crystal; space group; functional; remark; result
Mn2O3; R-3; r2SCAN; -; total magnetic moment 0.00 μB per formula unit
Ti2FeIr2PdAl2; P-4m2; PBEsol; another spin order may be lower; total spin moment per formula unit 0.57 μB
orthorhombic CaVO3; Pnma; r²SCAN+U; -; magnetic moment per formula unit 0.00 μB
PtSnO; R-3m; r²SCAN+rVV10; -; magnetic moment 0.00 μB per formula unit
AgYTe2; P-42_1m; r²SCAN+rVV10; -; net moment per formula unit 0.00 μB
NiGe; Cmcm; r2SCAN; -; net magnetic moment 0.00 μB/formula unit
CuInTiS3; Cmcm; r2SCAN; -; net magnetic moment 0.00 μB/formula unit
HfPd5; C2/m; r²SCAN+rVV10; -; net magnetic moment 0.00 μB per formula unit
Na3PaPu2Te6; C2/m; r²SCAN+rVV10; -; net moment per formula unit 12.0 μB
NbCoNiSi2; I-4m2; PBE; -; magnetic moment 0.22 μB per formula unit
Cu2B2TeSe3; C2; HSE06; -; magnetic moment 0.00 μB per formula unit
FeZr4Se8; C2/m; r2SCAN; -; total spin moment 0.00 μB/formula unit
K2FeF5; C2/m; PBE; -; magnetic moment 0.00 μB/formula unit
Ru3RhCo6; P3m1; PBEsol; "doubtful; another spin order may be lower"; magnetic moment 6.29 μB/formula unit
CrAl9Sn3Si5; P-62m; PBE; -; total spin moment per formula unit 0.00 μB
CsCu2IBr2; Pm; r²SCAN+rVV10; -; magnetic moment 0.00 μB/formula unit
GdVO4; P4/nbm; r2SCAN; -; net moment 0.00 μB/formula unit
Li3FeCo2O6; C2/m; r2SCAN; -; total spin moment per formula unit 5.00 μB
Fe3PtNi2; Cmmm; PBE; another spin order may be lower; net magnetic moment 9.77 μB/formula unit
NbVCu; P21/m; r2SCAN; -; net magnetic moment 0.00 μB per formula unit
NiRhAgCu3; I4/mmm; r2SCAN; another spin order may be lower; total spin moment per formula unit 1.41 μB
LiOsRh2; Imm2; PBE; -; magnetic moment 0.00 μB per formula unit
Mg29In2Te32; P-42m; r²SCAN+rVV10; -; magnetic moment 0.00 μB/formula unit
NaCl; -; r²SCAN+rVV10; -; total spin moment 0.00 μB/formula unit